Calculated properties

Q: What does GGA-PBEsol give for dipotassium disulfide (space group #71) (remark: doubtful: it relaxed to a cell whose proportions differ from the given one's by over 8%)?
A: The unit cell volume is 254.3 Å³, the number of atoms in the cell is 8 and the volume per atom is 31.79 Å³.

Task: estimate the r2SCAN+rVV10 result for AlBi₃Sc₂ (space group #187).
Answer: unit cell volume (6 atoms) 163.3 Å³

Task: estimate the PET-MAD-S 1.6 (machine-learned potential) result for Nb₂O₈Sr₃ (space group #166).
Answer: unit cell volume (hexagonal axes) 609.3 Å³ and number of formula units Z 3

Q: What does r²SCAN give for CaCl₄Pd (space group #140)?
A: The unit cell volume is 561.4 Å³, the number of formula units Z is 4 and the volume per atom is 23.39 Å³.

Q: What does LDA give for CaGeZn (space group #194)?
A: The unit cell volume (6 atoms) is 120.7 Å³.

Task: estimate the r2SCAN+U result for O₁₂PuSc₆ (space group #148).
Answer: unit cell volume (hexagonal axes) 672.6 Å³ and number of formula units Z 3

Q: What does MACE-MPA-0 (machine-learned potential) give for PbCdSn2TeSe3 (space group Pmm2)?
A: The unit cell volume (8 atoms) is 228.9 Å³.

Q: What does r²SCAN give for AsIrY₂ (space group #38)?
A: The unit cell volume is 175.6 Å³ and the number of atoms in the cell is 8.

Q: What does HISS give for Ge₂SiSn (space group #12)?
A: The unit cell volume is 390.0 Å³ and the number of formula units Z is 4.

Q: What does r²SCAN give for Y5Fe2 (space group C2/c)?
A: The unit cell volume is 697.7 Å³ and the number of formula units Z is 4.

Task: estimate the LDA result for MgO₂Zn (space group #123).
Answer: unit cell volume 36.95 Å³ and number of formula units Z 1

Task: estimate the r2SCAN+rVV10 result for Cs2InGaTe4 (space group Cc).
Answer: unit cell volume 2620 Å³, number of atoms in the cell 64 and volume per atom 40.93 Å³

Q: What does GGA-PBEsol give for half-Heusler AsIrZr?
A: The unit cell volume is 225.6 Å³ and the number of formula units Z is 4.

Q: What does LDA give for HfSSe₃Sn (space group #156)?
A: The unit cell volume is 139.2 Å³, the number of atoms in the cell is 6 and the volume per atom is 23.21 Å³.

Q: What does r2SCAN+rVV10 give for HI₂Pr (space group #160)?
A: The unit cell volume (hexagonal axes, Z = 3) is 348.2 Å³.

Task: estimate the HSE06 result for Ba₃OSi (space group #148).
Answer: unit cell volume (hexagonal axes) 1015 Å³ and number of atoms in the cell 30

Q: What does GGA-PBEsol give for Al₂CoNi₅ (space group #139)?
A: The unit cell volume is 174.7 Å³, the number of formula units Z is 2 and the volume per atom is 10.92 Å³.

Q: What does r²SCAN give for GdSi₆Th₂ (space group #191)?
A: The unit cell volume is 181.2 Å³ and the number of formula units Z is 1.

Q: What does HSE06 give for Th2HgP2O2 (space group P42/nmc)?
A: The unit cell volume is 268.4 Å³ and the number of atoms in the cell is 14.

Q: What does r²SCAN give for BeSiTeZr₂ (space group #187)?
A: The unit cell volume is 91.80 Å³, the number of formula units Z is 1 and the volume per atom is 18.36 Å³.

Task: estimate the r2SCAN+rVV10 result for InN₂Zn (space group #122).
Answer: unit cell volume (Z = 4) 215.4 Å³ and volume per atom 13.46 Å³

Task: estimate the r²SCAN result for CsF₂ (space group #139).
Answer: unit cell volume (12 atoms) 276.2 Å³ and volume per atom 23.02 Å³

Q: What does r²SCAN give for NiPdGeSi (space group Pm)?
A: The unit cell volume is 112.1 Å³ and the number of formula units Z is 2.

Q: What does r2SCAN+rVV10 give for BaAgBiSe3 (space group P21/m)?
A: The unit cell volume is 343.1 Å³ and the number of formula units Z is 2.

Q: What does r²SCAN give for Ni₆Sn₅Tb₃ (space group #71)?
A: The unit cell volume is 509.6 Å³, the number of atoms in the cell is 28 and the volume per atom is 18.20 Å³.

Q: What does r2SCAN+rVV10 give for CoGeNS₂ (space group #1)?
A: The unit cell volume (10 atoms) is 199.9 Å³.

Q: What does GGA-PBEsol give for IrRu₃ (space group #25)?
A: The unit cell volume is 53.95 Å³ and the number of atoms in the cell is 4.

Task: estimate the r2SCAN+rVV10 result for GeIn₄S₄ (space group #205).
Answer: unit cell volume (Z = 8) 1813 Å³ and volume per atom 25.18 Å³

Task: estimate the PET-OMAD-S (machine-learned potential) result for SnSi2O6 (space group C222).
Answer: unit cell volume (Z = 2) 291.9 Å³

Task: estimate the rev-vdW-DF2 result for manganese disulfide (space group #166).
Answer: unit cell volume (hexagonal axes, Z = 3) 159.6 Å³

Q: What does r2SCAN+rVV10 give for Li₁₂Mn₄O₁₁S (space group #38) (remark: not the ground state)?
A: The unit cell volume (Z = 2) is 587.8 Å³ and the volume per atom is 10.50 Å³.

Q: What does r²SCAN give for Nb₃NiRu₂ (space group #65)?
A: The unit cell volume (Z = 4) is 367.2 Å³ and the volume per atom is 15.30 Å³.